DFT results

According to PET-OMat-S (machine-learned potential), Fe2P (P4/nmm) has a unit cell volume of 67.43 Å³, a number of formula units Z of 2 and a volume per atom of 11.24 Å³.